DFT results

| Crystal | Space group | Functional | Result |
|---|---|---|---|
| TiW | Pm-3m | r²SCAN | conventional cell volume (2 atoms) 31.83 Å³; volume per atom 15.92 Å³ |
| BaBeSi | P6₃/mmc, #194 | r²SCAN | conventional cell volume 146.5 Å³; number of formula units Z 2; volume per atom 24.41 Å³ |
| HfPd₄Sn₃ | R-3m, #166 | r2SCAN-L | conventional cell volume (hexagonal axes, 24 atoms) 454.1 Å³; volume per atom 18.92 Å³ |
| KSr₂Au₃Bi₃ | P6₃/mcm, #193 | r²SCAN | conventional cell volume 561.6 Å³; number of atoms in the cell 18 |
| Cd4SSe2Te | P-4m2 | Stillinger-Weber (force field) | conventional cell volume 227.2 Å³; number of formula units Z 1 |
| HgZnS₂ | P3m1, #156 | PBEsol | conventional cell volume 88.80 Å³; number of formula units Z 1 |
| titanium(IV) oxide | P4₂/nmc, #137 | r²SCAN | conventional cell volume 59.04 Å³; number of atoms in the cell 6 |
| Al₄AsSe₃ | I4/mmm, #139 | PBEsol | conventional cell volume (Z = 2) 305.8 Å³ |
| HfCo₈ | I4/mmm, #139 | r²SCAN | conventional cell volume (Z = 2) 211.7 Å³ |
| MgRh₄CuGa₂ | P4/mmm, #123 | r²SCAN | conventional cell volume 107.7 Å³; number of atoms in the cell 8 |
| Rb₂PdSe₂S₄ | P4₂/m, #84 | PBEsol | conventional cell volume 477.9 Å³; number of atoms in the cell 18; volume per atom 26.55 Å³ |
| ZrSi₃C₂Ge₂ | P3m1, #156 | GFN1-xTB (tight binding) | conventional cell volume (8 atoms) 139.9 Å³ |